Calculated properties

r2SCAN+rVV10 gives NiRh3Se8 [C2/m] a nickel electric field gradient (V_zz) of 1.52 ×10²¹ V/m², a (V_xx − V_yy)/V_zz at the Ni site of 0.13, an unsigned quadrupole coupling constant (QCC) of Ni of 5.96 MHz and a position of the highest-frequency peak in the nickel NQR spectrum of 2.99 MHz.